Simulation summary

* LuRuZn2 (space group I4/mmm): OFR2 (remark: doubtful: it includes the strain energy of another functional's geometry) enthalpy of formation -0.3 eV atom⁻¹
* Sb₅B₂P₅As₂ (space group No. 44), in the unit cell of In₅B₂P₅As₂: PBEsol average DOS within approximately ±0.4 eV of the Fermi level 0.413 states/eV per atom
* Zn₅Se₄S (space group No. 160), Se_Zn center, 3a site at x = 0, y = 0, z = 0.6, growth conditions giving the lowest defect formation energy: r²SCAN with HSE06 band edges E_form at the VBM (q = +2) 1.00 eV, E_form at the VBM (q = +1) 1.21 eV, E_form at the VBM (q = 0) 1.81 eV, E_form at the VBM (q = -1) 3.75 eV, E_form at the VBM (q = -2) 5.39 eV
* NaNbSeS (space group No. 186), (11-20) face: r²SCAN+rVV10 surface ionization potential 4.5 eV
* K₂TmSbTe₄ (space group No. 10): r²SCAN+rVV10 volume per atom 35 Å3/atom
* CaAgSn (space group No. 187): r²SCAN elastic constant C11 132 GPa, elastic constant C12 44.3 GPa, elastic constant C13 24.3 GPa, elastic constant C33 63.5 GPa, elastic constant C44 25.1 GPa
* RuBe3 (space group I4/mmm), (110) surface: r²SCAN surface energy per unit area 2.5 J/m²
* CaMgTl₂Br₆ (space group No. 148): r²SCAN enthalpy of formation -1.7 eV atom⁻¹
* iron(III) selenide (space group No. 167): PET-OMat-S (machine-learned potential) isotropic shear modulus μ (Hill approximation) 66.18 GPa, Young's modulus E in the Hill approximation 162.1 GPa, elastic stiffness constant C11 199.3 GPa, elastic stiffness constant C12 71.94 GPa, elastic stiffness constant C13 62.79 GPa, elastic stiffness constant C33 120.3 GPa
* MgGeTe₂ (space group No. 166): r²SCAN-L computed band gap Eg 0.4 eV
* β-LiErO₂, positive charge carriers (holes): HSE06 Seebeck coefficient (1e+18 cm⁻³ doping, 300 K) 738 μV/K, Seebeck coefficient (1e+19 cm⁻³ doping, 300 K) 540 μV/K, Seebeck coefficient (1e+20 cm⁻³ doping, 300 K) 347 μV/K, Seebeck coefficient (1e+21 cm⁻³ doping, 300 K) 171 μV/K
* ScPd₆Au (space group No. 123): r²SCAN 3d orbital population per Sc atom (occupied states) 1.7, centroid of the occupied Sc 3d PDOS (EF = 0) -2.53 eV, 4d orbital population per Pd atom (occupied states) 9.3, centroid of the occupied Pd 4d PDOS (EF = 0) -2.46 eV, 5d orbital population per Au atom (occupied states) 9.7, centroid of the occupied Au 5d PDOS (EF = 0) -4.10 eV